DFT results

[PBEsol] CdPb2SnTe4 in I4/mmm: energy relative to the P4mm order with 29% unlike pairs = -0.649 meV/atom